DFT results

Crystal & Space group & Theory & Remark & Result \\
\hline
Zn₂MoTi₂Zr & Cmmm, no. 65 & N12 & - & volume of the unit cell (Z = 2) 196.7 Å³ \\
LiHfZrN3 & C2/m & PBEsol & doubtful: it relaxed to a cell whose proportions differ from the given one's by over 8% & volume of the conventional unit cell (24 atoms) 276.3 Å³; volume per atom 11.51 Å³ \\
Ga₂Cd₃MgCa₆ & I4mm, no. 107 & HSE03 & - & volume of the conventional unit cell 668.3 Å³; number of atoms in the cell 24 \\
SnAuSb₂ & Cmmm, no. 65 & HSE06 & - & unit cell volume (8 atoms) 205.1 Å³ \\
LiGd & Pm3̄m, no. 221 & r2SCAN+D4 & - & unit cell volume (Z = 1) 52.87 Å³ \\
Mn2MoO6 & P42/mnm & r2SCAN+U & - & unit cell volume 186.1 Å³; number of formula units Z 2 \\
Hg₂Ba₉Te₉ & I4/mmm, no. 139 & r2SCAN+rVV10 & - & unit cell volume 1655 Å³; number of atoms in the cell 40 \\
PbAl2ZrO6 & Amm2 & PBEsol & - & cell volume V (20 atoms) 223.4 Å³; volume per atom 11.17 Å³ \\
Lu3Al & Pm-3m & r2SCAN & - & cell volume V 98.36 Å³; number of atoms in the cell 4 \\
inverse Heusler AlCoFe₂ & - & r2SCAN & doubtful & volume of the conventional unit cell 186.4 Å³; number of atoms in the cell 16 \\
YAlSn2 & P4/mmm & PBEsol & - & cell volume 92.00 Å³; number of formula units Z 1 \\
CsK3Cl4 & Cmmm & PET-OMAD-S (machine-learned potential) & - & cell volume 530.4 Å³; number of formula units Z 2 \\
SnTlLiF₆ & P312, no. 149 & r2SCAN+rVV10 & - & volume of the conventional unit cell 146.6 Å³; number of atoms in the cell 9 \\
TaSe₂ & R3̄m, no. 166 & rVV10 & - & volume of the unit cell (hexagonal axes) 209.2 Å³; number of formula units Z 3 \\
CdGe2O5 & C2/c & SevenNet-0 (machine-learned potential) & - & cell volume V 380.8 Å³; number of formula units Z 4 \\
Mg₂Si₂SbPAs₂ & P1, no. 1 & SevenNet-0 (machine-learned potential) & - & unit cell volume 394.3 Å³; number of formula units Z 2 \\
MoWSSe₃ & P3m1, no. 156 & LDA & - & unit-cell volume (6 atoms) 112.9 Å³; volume per atom 18.82 Å³ \\
RhMgN & P4/mmm, no. 123 & HSEsol & - & conventional cell volume (3 atoms) 35.82 Å³; volume per atom 11.94 Å³ \\
AlCsO₂ & Fd3̄m, no. 227 & r2SCAN & - & volume of the conventional unit cell 538.2 Å³; number of formula units Z 8; volume per atom 16.82 Å³ \\
CuLiO₂ & P2₁/m, no. 11 & r2SCAN+U+rVV10 & - & volume of the conventional unit cell 149.9 Å³; number of formula units Z 4 \\
AlCu & Pmmn, no. 59 & PET-OMAD-S (machine-learned potential) & - & cell volume (4 atoms) 52.84 Å³; volume per atom 13.21 Å³ \\
ZrHfBr₄Cl₄ & P2, no. 3 & PET-MAD-S 1.6+D3(BJ) (machine-learned potential) & - & unit-cell volume 299.5 Å³; number of formula units Z 1 \\
AlFe₂W & Fm3̄m, no. 225 & PBE & not the ground state & cell volume 201.7 Å³; number of atoms in the cell 16 \\
AlMoO₇I & P3, no. 143 & r2SCAN+D4 & - & unit-cell volume 152.9 Å³; number of atoms in the cell 10; volume per atom 15.29 Å³ \\